Simulation summary

* triclinic O10Si3SrY2 (P-1), at a temperature of 600 K: r²SCAN cubic forces at classical thermal displacements percent of harmonic 19, four phonon percent of heat carrying phonons scattering 17, tunnelling percent of conductivity 35
* orthorhombic Al2MgSrZn (Imm2): MS0 (remark: doubtful: it includes the strain energy of another functional's geometry) formation energy -0.24 eV per atom
* NbCrB (Pnma): r²SCAN theoretical band gap 0.00 eV
* triclinic H3O9P3Sb2 (P-1): r2SCAN+SOC r2SCAN gap with the coupling 4.41 eV
* triclinic C12H11ClO4S (P-1): r2SCAN+rVV10 electron mass (at 25° from [10−1]) 2.3 m_e, electron mass (at 13° from [101]) 3.1 m_e, electron mass (at 10° from the normal to the ac plane) 5.1 m_e
* orthorhombic I3Rb2Tl (Immm), under biaxial strain of -1.5% in the (001) plane: PBEsol lowest optical phonon at the zone centre (negative if imaginary) 26.50 cm⁻¹
* triclinic C12H12O2S (P1): r2SCAN+rVV10 hole mass (at 4° from [1−10]) 3.3 m_e, hole mass (at 5° from [110]) 35 m_e
* YHf2Ir3 (P4/mmm): r²SCAN formation energy -0.97 eV per atom
* tetragonal La2MgO2Se2 (P-4m2), at a temperature of 600 K: r²SCAN lattice thermal conductivity 3.4 W/(m K), isotopically pure lattice thermal conductivity 3.4 W/(m K), lattice thermal conductivity in 100 nm grains 2.8 W/(m K), lattice thermal diffusivity 1.8 mm²/s, isochoric heat capacity 1.84 MJ/(m³ K), heat capacity weighted anharmonic linewidth percent of frequency 3.2
* orthorhombic AlMnSi (Pnma): HSE06 electronic permittivity 16.8, refractive index 4.10, birefringence 0.047, reflectance below the gap 0.369, electronic polarisability 7.13 Å³ per formula unit
* CaBe2Ge2-type As2Ni2Sm: r²SCAN phonon-limited resistivity at 300 K 30.0 μΩ cm
* monoclinic K3S6Th2Tl (C2/m): HSE06 theoretical band gap 2.17 eV